DFT results

[r2SCAN+rVV10] melt-quenched amorphous (Al2O3)0.399(CaO)0.601 (remark: a learned potential made the glass): constant-volume specific heat (harmonic approximation, 500 K) = 0.926 J/g·K, constant-volume specific heat (harmonic approximation, 600 K) = 0.965 J/g·K
[r2SCAN+rVV10] amorphous Ge45Ga17Se26Te12 (remark: a learned potential made the glass): constant-volume specific heat (harmonic approximation, 500 K) = 0.304 J/g·K, constant-volume specific heat (harmonic approximation, 600 K) = 0.306 J/g·K